Computed values

Calculations on non-crystalline SiO2-ZrO2-ZnO-TeO2 (molar ratio 22:18:6:54) with r2SCAN+rVV10 (remark: a learned potential made the glass) yield a κ_min (Cahill-Pohl, 300 K) of 0.67 W/(m·K), a high-temperature k_min from the Cahill model of 0.71 W/(m·K), a longitudinal speed of sound of 3.62 km s⁻¹ and a transverse sound velocity of 2.07 km s⁻¹.
Calculations on non-crystalline HfO2-TiO2-TeO2 (molar ratio 18:7:75) with r2SCAN+rVV10 (remark: a learned potential made the glass) yield a κ_min (Cahill-Pohl, 300 K) of 0.63 W/(m·K), a high-temperature k_min from the Cahill model of 0.66 W/(m·K), a longitudinal speed of sound of 3.38 km s⁻¹ and a transverse sound velocity of 1.97 km s⁻¹.